## B2 O9 S2 [C2, monoclinic]
r2SCAN+rVV10 results
total spin moment: 0.00 μB per formula unit

## Rh4CoAl3 [P3m1]
GGA-PBEsol results
remark: another spin order may be lower
net magnetic moment: 1.00 μB per formula unit